Computed values

At the r2SCAN level, tetragonal Ca2GeSiN4 [I-4, no. 82] (remark: signs depend on the cell's orientation) shows a Pockels coefficient r63 of -3.35 pm/V, a Pockels coefficient r41 of -1.79 pm/V, a Pockels coefficient r51 of 0.59 pm/V and a Pockels coefficient r13 of 0.53 pm/V.
At the r²SCAN+rVV10 level, orthorhombic La4AsP2S [Imma, no. 74] shows a L* (CIELAB colour) of 61, a CIE 1976 a* coordinate of 0.00, a b* value of 1 and a CIELAB chroma of 1.
At the HSE06 level, TlGa5(OH)6F12 [P-1] shows a computed lowest direct bandgap of 4.23 eV and a computed energy gap including spin-orbit interaction of 4.07 eV.
At the r2SCAN level, tetragonal Cd2TeS [I-42d, no. 122] (remark: signs depend on the cell's orientation) shows a second-order nonlinear coefficient d14 of -34.6 pm/V.